DFT results

YNi4In (F-43m, no. 216)
functional: r2SCAN
λep: 0.21
share of the total EPC constant due to the three lowest-frequency phonon branches: 21 %
superconducting transition temperature: 0.00 K
superconducting critical temperature Tc (anisotropic calculation): 0.00 K
phonon-enhanced Sommerfeld coefficient: 12 mJ/(K² mol of formula units)
total density of states at EF (spin up + spin down): 0.68 per eV per atom

amorphous Si15As6Se79
functional: r2SCAN+rVV10
remark: a learned potential made the glass; this method failed its lab check; its conductivities tend to be low
κ at 300 K in the Allen-Feldman model: 0.125 W m⁻¹ K⁻¹
thermal diffusivity a (T = 300 K): 0.101 mm²/s